DFT results

niobium(IV) selenide (NbSe2) (space group P63mc); r²SCAN+D3(BJ); volume of the conventional unit cell (Z = 4) 261.1 Å³
BaP2O6 (space group P-31m); r2SCAN meta-GGA; unit cell volume (Z = 1) 106.0 Å³
C24H24I6N12O2 (space group P-1); r²SCAN+rVV10; unit cell volume 874.5 Å³; number of formula units Z 1; volume per atom 12.86 Å³
Si4C3Ge (space group P-43m); PBEsol+D3(BJ); conventional cell volume 99.51 Å³; number of atoms in the cell 8
Y2InN3 (space group P-3m1); PET-OMat-S (machine-learned potential); volume of the conventional unit cell (6 atoms) 84.79 Å³
Pb2HfSnO6 (space group I4mm); DFT (PBEsol); cell volume 277.0 Å³; number of atoms in the cell 20
Ba3Ta2O8 (space group R-3m); r²SCAN+D3(BJ)-ATM; unit-cell volume (hexagonal axes) 675.1 Å³; number of atoms in the cell 39
Ga4Se3S (space group P-6m2); PET-MAD-S 1.6+D3(BJ) (machine-learned potential); volume of the unit cell 377.1 Å³; number of formula units Z 2